Calculated properties

Crystal  Symmetry  Method  Result
NiICl  C2/m, no. 12  r2SCAN+U+rVV10  intralayer electron effective mass 2.4 mₑ; electron density-of-states effective mass 9.0 mₑ; 300 K effective density of conduction-band states N_C 6.8e+20 per cm³; ΔE to next CB (same spin) 0.00 eV; hole effective mass 0.79 mₑ; in-plane effective mass of holes 0.52 mₑ
NH4Sb(PO4)F·H2O  P-1, no. 2  r2SCAN+rVV10  intralayer electron effective mass 1.1 mₑ; electron density-of-states effective mass 1.1 mₑ; 300 K effective density of conduction-band states N_C 2.9e+19 per cm³; energy difference between the first and second conduction bands 1.02 eV; hole effective mass 1.3 mₑ; in-plane effective mass of holes 0.86 mₑ